Computed values

DFT (PBEsol) run on tetragonal tungsten silicide (I4/mmm) finished: square-wire resistivity ρ (w = 8 nm, T = 300 K) = 20.8 μΩ-cm
DFT (PBEsol) run on BiAu₂Mg₃ (P4/mmm) finished: square-wire resistivity ρ (w = 8 nm, T = 300 K) = 15.9 μΩ-cm
DFT (PBEsol) run on PdLi₄H₄ (I4/mmm) finished: square-wire resistivity ρ (w = 8 nm, T = 300 K) = 38.6 μΩ-cm
DFT (PBEsol) run on LaThB2N2 (Amm2) finished: square-wire resistivity ρ (w = 8 nm, T = 300 K) = 15.7 μΩ-cm
DFT (PBEsol) run on Y₂CI (P6₃/mmc) finished: square-wire resistivity ρ (w = 8 nm, T = 300 K) = 47.6 μΩ-cm
DFT (PBEsol) run on PdSrP (P6₃/mmc) finished: square-wire resistivity ρ (w = 8 nm, T = 300 K) = 28.2 μΩ-cm
DFT (PBEsol) run on Zn₂PtNi (I4/mmm) finished: square-wire resistivity ρ (w = 8 nm, T = 300 K) = 10.7 μΩ-cm
DFT (PBEsol) run on Ir₄Na₃Ge₄ (I4̄3m) finished: square-wire resistivity ρ (w = 8 nm, T = 300 K) = 124.5 μΩ-cm
DFT (PBEsol) run on La2Ir2I (P-6m2) finished: square-wire resistivity ρ (w = 8 nm, T = 300 K) = 118.6 μΩ-cm
DFT (PBEsol) run on AuPdNb (Imm2) finished: square-wire resistivity ρ (w = 8 nm, T = 300 K) = 19.0 μΩ-cm
DFT (PBEsol) run on delta-yttrium(II) hydride finished: square-wire resistivity ρ (w = 8 nm, T = 300 K) = 23.2 μΩ-cm
DFT (PBEsol) run on AlBe₂CuB₂ (P4̄m2) finished: square-wire resistivity ρ (w = 8 nm, T = 300 K) = 17.4 μΩ-cm
DFT (PBEsol) run on Ir₂TcW (Pmm2) finished: square-wire resistivity ρ (w = 8 nm, T = 300 K) = 14.6 μΩ-cm
DFT (PBEsol) run on Ir₂LiGe (Fm3̄m) finished: square-wire resistivity ρ (w = 8 nm, T = 300 K) = 12.4 μΩ-cm
DFT (PBEsol) run on SnPd₅Si (P4/mmm) finished: square-wire resistivity ρ (w = 8 nm, T = 300 K) = 45.4 μΩ-cm
DFT (PBEsol) run on Al₂NiLi (Fm3̄m) finished: square-wire resistivity ρ (w = 8 nm, T = 300 K) = 14.1 μΩ-cm